monoclinic ZrNbMo4S12 in Cm, monoclinic
functional: optB88-vdW
unit cell volume: 686.3 Å³
number of formula units Z: 2

orthorhombic Al2SSe2 in Imm2, orthorhombic
functional: PET-OMAD-S+D3(BJ) (machine-learned potential)
unit-cell volume (10 atoms): 222.9 Å³
volume per atom: 22.29 Å³

monoclinic Pb2SnSeTe2 in Cm, monoclinic
functional: PET-OMat-S (machine-learned potential)
cell volume (Z = 2): 394.6 Å³

Hf4Pt4AlInSb2 in I-4
functional: DFT-PBEsol
unit cell volume: 492.1 Å³
number of formula units Z: 2